crystal	space group	functional	result
AlInSSe2	I4_1/amd, no. 141	r2SCAN+rVV10	unit-cell volume (Z = 16) 1826 Å³
As4KPaTh2	R-3m, no. 166	r²SCAN	unit-cell volume (hexagonal axes, Z = 3) 700.8 Å³
Ge8Pd3Pt3	P2/m, no. 10	PBEsol	volume of the conventional unit cell (Z = 1) 242.1 Å³
InIr2W	P4/mmm, no. 123	PBEsol	volume of the conventional unit cell 62.48 Å³; number of formula units Z 1
LuOs2Si2	I4/mmm, no. 139	AM05+U	unit cell volume (Z = 2) 160.2 Å³; volume per atom 16.02 Å³
In3Zn2	P4/mbm, no. 127	r²SCAN	volume of the unit cell (Z = 2) 218.2 Å³
calcium peroxide	Cmcm, no. 63	r2SCAN+D3(BJ)	volume of the conventional unit cell (12 atoms) 164.6 Å³; volume per atom 13.72 Å³
CdI2-type cobalt(II) bromide	-	r2SCAN+rVV10	cell volume V 73.07 Å³; number of atoms in the cell 3